DFT (r2SCAN) run on SrMgGe2 in Pnma finished: Ge 4s orbital occupancy per atom = 1.6, germanium 4s band centre (filled states only, Fermi level at zero) = -9.08 eV, Ge 4p orbital occupancy per atom = 3.6, germanium 4p band centre (filled states only, Fermi level at zero) = -3.13 eV
r²SCAN+rVV10 run on C7H5NO3S in P2_1/c finished: N 2p orbital occupancy per atom = 4.1, nitrogen 2p band centre (filled states only, valence band top at zero) = -5.13 eV, S 3p orbital occupancy per atom = 1.7, sulfur 3p band centre (filled states only, valence band top at zero) = -7.06 eV
r²SCAN+rVV10 run on TlSb5S8 in Pc finished: Tl 6s orbital occupancy per atom = 2.0, thallium 6s band centre (filled states only, valence band top at zero) = -3.87 eV, Tl 6p orbital occupancy per atom = 0.9, Sb 5s orbital occupancy per atom = 1.8, antimony 5s band centre (filled states only, valence band top at zero) = -8.13 eV, Sb 5p orbital occupancy per atom = 2.4
DFT (r2SCAN) run on Sr2Ni3CuSn4 in P-4m2 finished: Sn 5p orbital occupancy per atom = 3.2, tin 5p band centre (filled states only, Fermi level at zero) = -2.72 eV
DFT (r2SCAN) run on Y2Pt4Ga3 in Cmce finished: Y 4d orbital occupancy per atom = 2.0, yttrium 4d band centre (filled states only, Fermi level at zero) = -3.11 eV, Pt 5d orbital occupancy per atom = 9.0, platinum 5d band centre (filled states only, Fermi level at zero) = -3.76 eV, Ga 4s orbital occupancy per atom = 1.1, gallium 4s band centre (filled states only, Fermi level at zero) = -7.36 eV
DFT (r2SCAN) run on La2RhPd3Sb4 in P-4m2 finished: La 5d orbital occupancy per atom = 2.1, lanthanum 5d band centre (filled states only, Fermi level at zero) = -2.43 eV, La 4f orbital occupancy per atom = 0.2, lanthanum 4f band centre (filled states only, Fermi level at zero) = -1.74 eV, Rh 4d orbital occupancy per atom = 8.5, rhodium 4d band centre (filled states only, Fermi level at zero) = -2.21 eV
r²SCAN+rVV10 run on Pb2CeF8 in C2/m finished: Ce 4f orbital occupancy per atom = 0.8, cerium 4f band centre (filled states only, valence band top at zero) = -2.51 eV, F 2p orbital occupancy per atom = 5.5, fluorine 2p band centre (filled states only, valence band top at zero) = -2.69 eV
DFT (r2SCAN) run on ScZrIrAg in F-43m finished: Ag 4d orbital occupancy per atom = 9.7, silver 4d band centre (filled states only, Fermi level at zero) = -5.78 eV
DFT (r2SCAN) run on Ba3Ti4Nb4O21 in C2/c finished: O 2p orbital occupancy per atom = 4.9, oxygen 2p band centre (filled states only, valence band top at zero) = -2.20 eV
DFT (r2SCAN) run on Hf4SnC2Te in P-6m2 finished: Hf 5d orbital occupancy per atom = 3.0, Sn 5s orbital occupancy per atom = 1.4, tin 5s band centre (filled states only, Fermi level at zero) = -7.74 eV, Sn 5p orbital occupancy per atom = 2.8, tin 5p band centre (filled states only, Fermi level at zero) = -3.11 eV, C 2p orbital occupancy per atom = 3.3
DFT (r2SCAN) run on Y3Mg3PdGe2 in P-62m finished: Ge 4p orbital occupancy per atom = 3.6, germanium 4p band centre (filled states only, Fermi level at zero) = -2.28 eV
r²SCAN+rVV10 run on Ca5Al2Bi6 in Pbam finished: Al 3p orbital occupancy per atom = 2.1, Bi 6s orbital occupancy per atom = 1.7, bismuth 6s band centre (filled states only, valence band top at zero) = -10.89 eV, Bi 6p orbital occupancy per atom = 4.2, bismuth 6p band centre (filled states only, valence band top at zero) = -2.25 eV
DFT (r2SCAN) run on potassium metaarsenate (KAsO3) in P-1 finished: K 3p orbital occupancy per atom = 6.0, potassium 3p band centre (filled states only, valence band top at zero) = -10.38 eV, As 4s orbital occupancy per atom = 0.5, arsenic 4s band centre (filled states only, valence band top at zero) = -8.07 eV, As 4p orbital occupancy per atom = 1.3, arsenic 4p band centre (filled states only, valence band top at zero) = -4.17 eV
DFT (r2SCAN) run on Sr2EuNbO6 in P2_1/c finished: O 2p orbital occupancy per atom = 5.0, oxygen 2p band centre (filled states only, valence band top at zero) = -2.29 eV
DFT (r2SCAN) run on Ca2Zn5Ga in Cmcm finished: Zn 3d orbital occupancy per atom = 10, zinc 3d band centre (filled states only, Fermi level at zero) = -7.44 eV, Ga 4s orbital occupancy per atom = 1.7, gallium 4s band centre (filled states only, Fermi level at zero) = -6.17 eV, Ga 4p orbital occupancy per atom = 3.4, gallium 4p band centre (filled states only, Fermi level at zero) = -1.86 eV
DFT (r2SCAN) run on Sr2CuAu in P2_1/m finished: Cu 3d orbital occupancy per atom = 9.9, copper 3d band centre (filled states only, Fermi level at zero) = -2.75 eV, Au 5d orbital occupancy per atom = 9.8, gold 5d band centre (filled states only, Fermi level at zero) = -4.89 eV
DFT (r2SCAN) run on Y3Rh4Ge4 in Immm finished: Ge 4p orbital occupancy per atom = 2.8, germanium 4p band centre (filled states only, Fermi level at zero) = -3.20 eV
r²SCAN+rVV10 run on C9H11N3O2S in P-1 finished: N 2p orbital occupancy per atom = 3.3, nitrogen 2p band centre (filled states only, valence band top at zero) = -6.08 eV, S 3p orbital occupancy per atom = 4.5, sulfur 3p band centre (filled states only, valence band top at zero) = -1.90 eV
r²SCAN+rVV10 run on LaPuH2Cl4 in P-6m2 finished: La 5d orbital occupancy per atom = 1.7, La 4f orbital occupancy per atom = 0.2, lanthanum 4f band centre (filled states only, valence band top at zero) = -3.03 eV, Pu 6d orbital occupancy per atom = 1.9, Pu 5f orbital occupancy per atom = 5.2, plutonium 5f band centre (filled states only, valence band top at zero) = -0.67 eV
DFT (r2SCAN) run on HoYN2 in R-3m finished: Ho 5d orbital occupancy per atom = 1.4, holmium 5d band centre (filled states only, valence band top at zero) = -2.05 eV, Y 4d orbital occupancy per atom = 1.4, yttrium 4d band centre (filled states only, valence band top at zero) = -2.01 eV, N 2p orbital occupancy per atom = 4.2, nitrogen 2p band centre (filled states only, valence band top at zero) = -1.83 eV
r²SCAN+rVV10 run on Rb2LaScSe4 in P2/m finished: Rb 4p orbital occupancy per atom = 6.0, rubidium 4p band centre (filled states only, valence band top at zero) = -10.58 eV, La 5d orbital occupancy per atom = 1.8, La 4f orbital occupancy per atom = 0.2, lanthanum 4f band centre (filled states only, valence band top at zero) = -0.87 eV, Sc 3d orbital occupancy per atom = 1.5
DFT (r2SCAN) run on Sc8Ge3PTe4 in R-3m finished: Sc 3d orbital occupancy per atom = 1.8, scandium 3d band centre (filled states only, Fermi level at zero) = -2.50 eV, Ge 4s orbital occupancy per atom = 1.5, germanium 4s band centre (filled states only, Fermi level at zero) = -8.44 eV, Ge 4p orbital occupancy per atom = 3.4, germanium 4p band centre (filled states only, Fermi level at zero) = -1.97 eV
r²SCAN+rVV10 run on C6H10Br2Cl2CuN8 in P2_1/c finished: H 1s orbital occupancy per atom = 0.6, hydrogen 1s band centre (filled states only, valence band top at zero) = -6.56 eV, Br 4p orbital occupancy per atom = 5.6, bromine 4p band centre (filled states only, valence band top at zero) = -1.61 eV, Cl 3p orbital occupancy per atom = 5.1, chlorine 3p band centre (filled states only, valence band top at zero) = -3.21 eV
DFT (r2SCAN) run on Y2Rh2Al3 in C2/m finished: Y 4d orbital occupancy per atom = 2.0, yttrium 4d band centre (filled states only, Fermi level at zero) = -2.41 eV, Rh 4d orbital occupancy per atom = 8.5, rhodium 4d band centre (filled states only, Fermi level at zero) = -2.87 eV, Al 3p orbital occupancy per atom = 2.2, aluminum 3p band centre (filled states only, Fermi level at zero) = -3.03 eV
DFT (r2SCAN) run on Ca4In3Ge in P4/mmm finished: Ge 4p orbital occupancy per atom = 3.6, germanium 4p band centre (filled states only, Fermi level at zero) = -1.90 eV
DFT (r2SCAN) run on Sr2CuZn2P3 in P6_3/mmc finished: Cu 3d orbital occupancy per atom = 9.8, copper 3d band centre (filled states only, valence band top at zero) = -3.34 eV, Zn 3d orbital occupancy per atom = 10, zinc 3d band centre (filled states only, valence band top at zero) = -7.90 eV, P 3p orbital occupancy per atom = 4.8, phosphorus 3p band centre (filled states only, valence band top at zero) = -3.27 eV
DFT (r2SCAN) run on RuCuAl in Cmmm finished: Ru 4d orbital occupancy per atom = 7.7, ruthenium 4d band centre (filled states only, Fermi level at zero) = -2.38 eV, Cu 3d orbital occupancy per atom = 9.7, copper 3d band centre (filled states only, Fermi level at zero) = -3.01 eV, Al 3p orbital occupancy per atom = 2.1, aluminum 3p band centre (filled states only, Fermi level at zero) = -3.97 eV
DFT (r2SCAN) run on RuRhZnGe in F-43m finished: Ge 4s orbital occupancy per atom = 1.3, germanium 4s band centre (filled states only, Fermi level at zero) = -9.89 eV, Ge 4p orbital occupancy per atom = 2.9, germanium 4p band centre (filled states only, Fermi level at zero) = -4.64 eV
r²SCAN+rVV10 run on Rb2Hg2Te2S in C2/m finished: Te 5p orbital occupancy per atom = 5.0, tellurium 5p band centre (filled states only, valence band top at zero) = -1.71 eV, S 3p orbital occupancy per atom = 5.3, sulfur 3p band centre (filled states only, valence band top at zero) = -1.40 eV
DFT (r2SCAN) run on Nb2NiSi2 in Immm finished: Nb 4d orbital occupancy per atom = 4.4, niobium 4d band centre (filled states only, Fermi level at zero) = -2.73 eV, Ni 3d orbital occupancy per atom = 8.9, nickel 3d band centre (filled states only, Fermi level at zero) = -2.69 eV, Si 3p orbital occupancy per atom = 2.9, silicon 3p band centre (filled states only, Fermi level at zero) = -4.42 eV
r²SCAN+rVV10 run on FrCuAmS3 in Cmcm finished: Cu 3d orbital occupancy per atom = 9.6, copper 3d band centre (filled states only, Fermi level at zero) = -2.38 eV, Am 6d orbital occupancy per atom = 2.3, Am 5f orbital occupancy per atom = 6.3, americium 5f band centre (filled states only, Fermi level at zero) = -1.08 eV, S 3p orbital occupancy per atom = 4.7
DFT (r2SCAN) run on Na3Ba2B6O12F in P63/m finished: Ba 5p orbital occupancy per atom = 5.9, barium 5p band centre (filled states only, valence band top at zero) = -9.94 eV, B 2p orbital occupancy per atom = 1.1, boron 2p band centre (filled states only, valence band top at zero) = -4.87 eV, O 2p orbital occupancy per atom = 5.0, oxygen 2p band centre (filled states only, valence band top at zero) = -2.83 eV